{"formula": "MgBeSi2As2P2", "sg": "C2", "xc": "HSE03", "conventional cell volume (16 atoms) [Å³]": 317.3, "volume per atom [Å³]": 19.83}
{"formula": "Pb3Au2Hg2Sb4", "sg": "No. 164", "xc": "PET-OMAD-S (machine-learned potential)", "conventional cell volume (11 atoms) [Å³]": 300.6, "volume per atom [Å³]": 27.33}
{"formula": "CaFe2PbO6", "sg": "No. 123", "xc": "DFT-PBE", "conventional cell volume (Z = 1) [Å³]": 113.0}
{"formula": "CsCo2Se2", "sg": "No. 139", "xc": "DFT (r2SCAN)", "conventional cell volume [Å³]": 233.6, "number of atoms in the cell": 10, "volume per atom [Å³]": 23.36}
{"formula": "PtAuIn3", "sg": "No. 10", "xc": "DFT (r2SCAN)", "conventional cell volume [Å³]": 212.8, "number of formula units Z": 2}
{"formula": "Ca3Ni2O6", "sg": "R-3c", "xc": "r²SCAN+U+rVV10", "conventional cell volume (hexagonal axes, 66 atoms) [Å³]": 731.9, "volume per atom [Å³]": 11.09}
{"formula": "Ba2PbSiSe6", "sg": "No. 5", "xc": "DFT (r2SCAN)", "conventional cell volume [Å³]": 633.8, "number of atoms in the cell": 20, "volume per atom [Å³]": 31.69}
{"formula": "Na2Be4(B2O5)(BO3)2", "sg": "No. 1", "xc": "vdW-DF2", "conventional cell volume [Å³]": 1678, "number of atoms in the cell": 168}
{"formula": "BaMgN12", "sg": "No. 22", "xc": "r²SCAN+D4+SOC", "conventional cell volume (56 atoms) [Å³]": 777.8}
{"formula": "monoclinic Mo9O26", "sg": "No. 13", "xc": "r²SCAN+U", "conventional cell volume (Z = 2) [Å³]": 1002}
{"formula": "Tl2CeF6", "sg": "No. 71", "xc": "DFT (r2SCAN)", "conventional cell volume (Z = 2) [Å³]": 334.3}
{"formula": "NaSr2InI2Br4", "sg": "No. 1", "xc": "DFT (r2SCAN)", "conventional cell volume [Å³]": 394.9, "number of formula units Z": 1}
{"formula": "niobium diantimonide", "sg": "No. 12", "xc": "DFT (r2SCAN)", "conventional cell volume (12 atoms) [Å³]": 275.3}
{"formula": "Hf3Co2Ni3", "sg": "No. 189", "xc": "DFT (r2SCAN)", "conventional cell volume (8 atoms) [Å³]": 115.3}
{"formula": "Mo2Al3", "sg": "No. 139", "xc": "OFR2", "conventional cell volume (Z = 2) [Å³]": 151.1}
{"formula": "Zr2Zn", "sg": "No. 139", "xc": "DFT (r2SCAN)", "conventional cell volume [Å³]": 122.4, "number of formula units Z": 2}